ordered ReS0.5Se1.5 (P3m1, no. 156)
functional: PBE+D3(BJ)
conventional cell volume: 109.9 Å³
number of atoms in the cell: 6

Mg30NbVO32 (P4/mmm, no. 123)
functional: r²SCAN+U
conventional cell volume: 604.8 Å³
number of formula units Z: 1

Mg5PbSSe5 (R3, no. 146)
functional: GGA-PBEsol
conventional cell volume (hexagonal axes, 36 atoms): 972.6 Å³
volume per atom: 27.02 Å³

In2W2O5 (Pbca)
functional: r²SCAN
conventional cell volume: 1065 Å³
number of atoms in the cell: 72

NiZr2S4 (Cm, no. 8)
functional: r²SCAN
conventional cell volume (Z = 2): 271.0 Å³
volume per atom: 19.36 Å³

Na3LiCl4 (Pm-3m, no. 221)
functional: GGA-PBEsol
conventional cell volume: 165.0 Å³
number of formula units Z: 1
volume per atom: 20.62 Å³

B3 AlSb
functional: HSE
conventional cell volume: 235.3 Å³
number of atoms in the cell: 8
volume per atom: 29.41 Å³

Ag2NiSn (Fm-3m)
functional: DFT-LDA
conventional cell volume (16 atoms): 255.0 Å³
volume per atom: 15.94 Å³

Fe3MnNi8 (C2/m, no. 12)
functional: MEAM (force field)
conventional cell volume (Z = 2): 272.3 Å³

Al3P2As (P3m1, no. 156)
functional: PET-OMAD-S (machine-learned potential)
conventional cell volume (Z = 1): 127.4 Å³
volume per atom: 21.24 Å³

Ca2Rh3Co2B4 (Fmmm, no. 69)
functional: GGA-PBEsol
conventional cell volume: 546.3 Å³
number of formula units Z: 4

bcc Fe
functional: GGA-PBE
conventional cell volume (2 atoms): 22.64 Å³
volume per atom: 11.32 Å³